Calculated properties

Within r²SCAN shifted to the HSE06 gap+SOC, PbHCl₃ (No. 2) is found to have a refractive index at 589 nm (at 34° from c) of 1.92, a refractive index at 589 nm (at 36° from a) of 2.00 and a refractive index at 589 nm (at 27° from b) of 2.07.